Calculated properties

Calculations on actinium nitride (space group P63mc, hexagonal) with DFT-PBEsol yield a unit cell volume (Z = 2) of 96.94 Å³.
With DFT-HSE06, we obtain for HfCuAl2 (space group P4/mmm, tetragonal) a unit cell volume of 64.42 Å³ and a number of formula units Z of 1.
Calculations on NbSn3S8 (space group P-3m1, trigonal) with vdW-DF-C09 yield a unit cell volume (Z = 1) of 262.4 Å³.
Calculations on ScTiCu2 (space group P4/mmm) with MACE-MPA-0 (machine-learned potential) yield a unit cell volume (Z = 1) of 64.06 Å³.
Calculations on BaNiAuP (space group P4/nmm, tetragonal) with DFT-PBEsol yield a unit cell volume (Z = 2) of 167.1 Å³.
Calculations on Ta2Nb2V3N7 (space group C2/m) with DFT-PBEsol yield a unit cell volume (28 atoms) of 272.9 Å³ and a volume per atom of 9.748 Å³.
Calculations on Ag2Zn2AlGaSe6 (space group P1, triclinic) with DFT-PBEsol yield a unit cell volume of 283.2 Å³ and a number of atoms in the cell of 12.
Calculations on TiAgAl (space group P2/m) with DFT-r2SCAN yield a unit cell volume of 198.4 Å³, a number of atoms in the cell of 12 and a volume per atom of 16.53 Å³.
With DFT-PBEsol, we obtain for NaRhS2 (space group P-3m1) a unit cell volume of 70.32 Å³, a number of atoms in the cell of 4 and a volume per atom of 17.58 Å³.
With r2SCAN+rVV10, we obtain for Ag2TeS3 (space group Cc, monoclinic) a unit cell volume of 541.7 Å³ and a number of atoms in the cell of 24.
With DFT-r2SCAN, we obtain for Zr5Sn2Ge2 (space group Cmce, orthorhombic) a unit cell volume of 773.3 Å³ and a number of formula units Z of 4.
Calculations on Ti3CSb (space group Imma, orthorhombic) with DFT-r2SCAN yield a unit cell volume (20 atoms) of 302.8 Å³.